First-principles data

When Fe4NiAl5 [P4/mmm] is calculated with DFT-PBEsol, the magnetic moment is 0.22 μB per atom. We ran DFT-r2SCAN on orthorhombic Sc4MgAg3 [Pmmm] and found that its magnetic moment is 0.00 μB per atom.